First-principles data

According to r2SCAN+D3(BJ), Se2Ta in Cmcm has a density of states within about 0.4 eV of the Fermi level of 0.625 states/eV per atom.
At the r²SCAN level, BaCuLaS3 in Pnma shows a shear modulus of 34.9 GPa, a Young's modulus of 88.9 GPa, a Poisson ratio of 0.27, a density of 5.07 g/cm³, a hydrostatic bulk modulus of 65.4 GPa and a universal anisotropy index of 0.20.
At the r2SCAN+rVV10 level, CCaI2N2Yb in Cm shows an energy above hull of 23 meV/atom, a cohesive energy of 4.87 eV/atom, a density of 4.80 g/cm³ and a formation energy with spin-orbit coupling of -1.322 eV/atom.
At the r²SCAN level, a (01-18)-oriented surface of B2Ba2MgO6 in R-3m (terminated by 2 O over B) shows a filled surface states above valence top of 0.43 eV, an empty surface states below conduction bottom of 1.78 eV and a tensile surface stress averaged over directions of 0.2 N/m.
According to r2SCAN+rVV10, AuCu2F8 in P-1 (at T = 300 K) has a cubic forces at classical thermal displacements percent of harmonic of 21, a four phonon percent of heat carrying phonons scattering of 11 and a tunnelling percent of conductivity of 10.
At the r2SCAN+rVV10 level, CuMoTeO6 in P21212 shows a site moments (Cu) of 0.70 μB.
According to r²SCAN, SrAu4As2 in P42/mnm has a field gradient Vzz (Sr) of -4.77 ×10²¹ V/m², a field gradient's asymmetry (Sr) of 0.18, a quadrupole coupling size (Sr) of 35.2 MHz, a highest NQR line (Sr) of 5.85 MHz, a field gradient Vzz (As) of -19.9 ×10²¹ V/m² and a field gradient's asymmetry (As) of 0.04.
At the r²SCAN level, CsO8PrS2 in Pnna shows a rms displacement along one axis at 0 K (Cs) of 0.048 Å, a rms displacement along one axis at 0 K (Pr) of 0.038 Å, a rms displacement along one axis at 0 K (S) of 0.044 Å and a rms displacement along one axis at 0 K (O) of 0.064 Å.
At the r2SCAN shifted to the HSE06 gap level, ClF2NaO2 in Cmcm shows an onset of direct absorption at 1 per μm of 5.00 eV, a calculated onset above band gap of 0.02 eV, an onset of direct absorption at 10 per μm of 5.03 eV, a direct absorption at 589 nm of 0.00 per μm and an efficiency of an ideal solar cell 0.5 μm thick by direct absorption of 0.0 %.
At the r²SCAN level, AuS3SrY in Cmcm shows an electron density of states mass of 0.77 m_e, an effective density of conduction states at 300 K of 1.7e+19 per cm³, a distance to the next conduction band of 0.12 eV, a hole mass of 1.0 m_e, a hole density of states mass of 1.2 m_e and an effective density of valence states at 300 K of 3.3e+19 per cm³.
According to HSE06+SOC, electrons in AlNbO4 in Pbcn has a Seebeck coefficient at 600 K (doping 1e+18 per cm³) of -695 μV/K, a Seebeck coefficient at 600 K (doping 1e+19 per cm³) of -497 μV/K, a Seebeck coefficient at 600 K (doping 1e+20 per cm³) of -301 μV/K and a Seebeck coefficient at 600 K (doping 1e+21 per cm³) of -122 μV/K.
According to r²SCAN, B2CaCuPt6 in P6/mmm (remark: elastically unstable) has an elastic constant (C11) of 307 GPa, an elastic constant (C12) of 147 GPa, an elastic constant (C13) of 108 GPa, an elastic constant (C33) of 432 GPa and an elastic constant (C44) of -13.1 GPa.
At the r²SCAN level, AuInO4Zn2 in R-3m shows a mass that the first step gives off as Zn of 12.9 %.
At the r2SCAN+rVV10 with HSE06 band edges level, cubic BaO(100) on PbFCl-type LaSF(001) shows a valence offset (film less substrate) of 1.50 eV and a conduction offset (film less substrate) of 2.38 eV.
According to PBEsol, AlCoPtZr in F-43m (remark: not the ground state) has a lowest optical phonon at the zone centre (negative if imaginary) of 109.0 cm⁻¹.
At the r²SCAN level, Ca3Mg2Zn2 in C2/m shows an energy of formation of -0.15 eV/atom.
At the HSE06 level, the (100) surface of AgPS in Pnma (11.8 Å film) shows a mean distance to the nearest neighbour of 2.188 Å, a distance between the film's outermost nuclei of 9.924 Å and a shortest distance between two atoms of 2.060 Å.
At the PBEsol level, WIr2In in P4/mmm shows a bulk modulus of 254 GPa.
At the r²SCAN level, BaF4Zn in I41/a shows a quadrupole coupling size (Zn) of 6.96 MHz, a highest NQR line (Zn) of 2.09 MHz, a field gradient Vzz (F) of 7.37 ×10²¹ V/m² and a field gradient's asymmetry (F) of 0.13.
At the r²SCAN level, La3ZnAl2 in P4/mmm shows a shear modulus of 27.7 GPa, a Young's modulus of 70.0 GPa, a Poisson ratio of 0.26, a density of 5.43 g/cm³, a hydrostatic bulk modulus of 49.2 GPa and a universal anisotropy index of 1.5.
At the HSE06 level, AgS2Y in P-421m shows a volume of 21.9 Å³/atom.
At the SevenNet-l3i5 (machine-learned potential) level, Zr2ZnAl in P4/mmm (remark: doubtful: it relaxed to a cell whose proportions differ from the given one's by over 8%) shows an energy of formation of -0.40 eV/atom.
At the r2SCAN+SOC level, electrons in Cu2GaAlSe2S2 in C2 shows a highest power factor over relaxation time (300 K) of 2.3 ×10¹⁰ W/(m K² s), a highest power factor over relaxation time (600 K) of 8.7 ×10¹⁰ W/(m K² s) and a highest power factor over relaxation time (900 K) of 19 ×10¹⁰ W/(m K² s).
According to r2SCAN with HSE06 band edges, As on Si's site in BaSi4O9 in P321 (site 1a at 0 0 0) has a zero phonon line (hole capture at charge -1) of 3.55 eV, a relaxation energy (hole capture at charge -1) of 1.51 eV, a mean phonon energy (hole capture at charge -1) of 70 meV, a lower bound on the Huang Rhys factor (hole capture at charge -1) of 21.6, a classical barrier to nonradiative capture (hole capture at charge -1) of 0.68 eV and an emission peak if radiative (hole capture at charge -1) of 2.03 eV.